DFT results

## OsNO2F6 in No. 65, under an applied pressure of 6 GPa
DFT (r2SCAN) results
remark: doubtful: differences from other cells or methods may come from unequal k-meshes, smearings or other settings
highest spin moment of any atom: 1.425 Bohr magnetons